Computed values

Task: estimate the r²SCAN+rVV10 with HSE06 band edges result for a Cu2ZnSiTe4(001)/CaTe(100) junction.
Answer: valence offset (film less substrate) 0.74 eV and conduction offset (film less substrate) -0.40 eV

Q: What does r²SCAN+rVV10 with HSE06 band edges give for P-3m1 Ba5Ta4O15(0001) on Fd-3m Si(111)?
A: The valence offset (film less substrate) is -1.55 eV and the conduction offset (film less substrate) is 1.68 eV.

Task: estimate the r²SCAN+rVV10 with HSE06 band edges result for a RbF(100)/InGaO3(0001) junction.
Answer: valence offset (film less substrate) -0.547 eV and conduction offset (film less substrate) 3.90 eV

Q: What does r²SCAN+rVV10 with HSE06 band edges give for a ZnSnAs2(110)/GaAs(110) junction?
A: The valence offset (film less substrate) is 0.0940 eV and the conduction offset (film less substrate) is -0.568 eV.